DFT results

CaSn2O4 (Imma, #74); r²SCAN + spin-orbit coupling; σ_a/τ (undoped, 900 K): 8.8e-05 ×10¹⁸ per Ω m s; ratio of b-axis electrical conductivity to relaxation time at 900 K without doping: 0.00012 ×10¹⁸ per Ω m s; c-axis electrical conductivity per relaxation time σ/τ of the undoped material at 900 K: 5.4e-05 ×10¹⁸ per Ω m s
CaSn2Se3 (Immm); HSE06 + spin-orbit coupling; σ_a/τ (undoped, 600 K): 0.0027 ×10¹⁸ per Ω m s; σ_a/τ (undoped, 900 K): 0.059 ×10¹⁸ per Ω m s; ratio of b-axis electrical conductivity to relaxation time at 600 K without doping: 0.011 ×10¹⁸ per Ω m s; ratio of b-axis electrical conductivity to relaxation time at 900 K without doping: 0.21 ×10¹⁸ per Ω m s; c-axis electrical conductivity per relaxation time σ/τ of the undoped material at 600 K: 0.0024 ×10¹⁸ per Ω m s; c-axis electrical conductivity per relaxation time σ/τ of the undoped material at 900 K: 0.045 ×10¹⁸ per Ω m s
NaGe3P3 (Pmc2_1, #26); r²SCAN + spin-orbit coupling; σ_a/τ (undoped, 900 K): 0.0014 ×10¹⁸ per Ω m s; ratio of b-axis electrical conductivity to relaxation time at 900 K without doping: 0.0010 ×10¹⁸ per Ω m s; c-axis electrical conductivity per relaxation time σ/τ of the undoped material at 900 K: 0.0017 ×10¹⁸ per Ω m s
ordered Bi2Te1.5Se1.5 (R3m, #160); r²SCAN + spin-orbit coupling (remark: The undoped crystal's own electrons and holes change the coefficient by 10 μV/K or more up to 10¹⁹ per cm³ at 300 K, up to 10²⁰ at 600 K and up to 10²⁰ at 900 K, and the second set's often at heavier doping and lower temperature too. Those values hang on the gap, and on giving electrons and holes the same relaxation time. r2SCAN usually makes a gap too narrow. HSE06 gives these bands a gap of 0.17 eV); σ_a/τ (undoped, 300 K): 0.21 ×10¹⁸ per Ω m s; σ_a/τ (undoped, 600 K): 1.7 ×10¹⁸ per Ω m s; σ_a/τ (undoped, 900 K): 3.9 ×10¹⁸ per Ω m s
Ca3BN3 (P4/mmm); HSE06 + spin-orbit coupling; σ_a/τ (undoped, 900 K): 0.0024 ×10¹⁸ per Ω m s; c-axis electrical conductivity per relaxation time σ/τ of the undoped material at 900 K: 0.0018 ×10¹⁸ per Ω m s
CaSc2S4 (Pnma); r²SCAN + spin-orbit coupling; σ_a/τ (undoped, 900 K): 0.00022 ×10¹⁸ per Ω m s; ratio of b-axis electrical conductivity to relaxation time at 900 K without doping: 0.00032 ×10¹⁸ per Ω m s; c-axis electrical conductivity per relaxation time σ/τ of the undoped material at 900 K: 0.00014 ×10¹⁸ per Ω m s
CuGaSeS (I2_12_12_1, #24); r²SCAN + spin-orbit coupling (remark: The undoped crystal's own electrons and holes change the coefficient by 10 μV/K or more up to 10¹⁸ per cm³ at 900 K, and the second set's often at heavier doping and lower temperature too. Those values hang on the gap, and on giving electrons and holes the same relaxation time. r2SCAN usually makes a gap too narrow. HSE06 gives these bands a gap of 1.72 eV); σ_a/τ (undoped, 600 K): 0.00068 ×10¹⁸ per Ω m s; σ_a/τ (undoped, 900 K): 0.026 ×10¹⁸ per Ω m s; ratio of b-axis electrical conductivity to relaxation time at 600 K without doping: 0.00062 ×10¹⁸ per Ω m s; ratio of b-axis electrical conductivity to relaxation time at 900 K without doping: 0.024 ×10¹⁸ per Ω m s; c-axis electrical conductivity per relaxation time σ/τ of the undoped material at 600 K: 0.00069 ×10¹⁸ per Ω m s; c-axis electrical conductivity per relaxation time σ/τ of the undoped material at 900 K: 0.026 ×10¹⁸ per Ω m s
ScAgGe (P-62m, #189); HSE06 + spin-orbit coupling; σ_a/τ (undoped, 300 K): 17 ×10¹⁸ per Ω m s; σ_a/τ (undoped, 600 K): 19 ×10¹⁸ per Ω m s; σ_a/τ (undoped, 900 K): 23 ×10¹⁸ per Ω m s; c-axis electrical conductivity per relaxation time σ/τ of the undoped material at 300 K: 71 ×10¹⁸ per Ω m s; c-axis electrical conductivity per relaxation time σ/τ of the undoped material at 600 K: 77 ×10¹⁸ per Ω m s; c-axis electrical conductivity per relaxation time σ/τ of the undoped material at 900 K: 84 ×10¹⁸ per Ω m s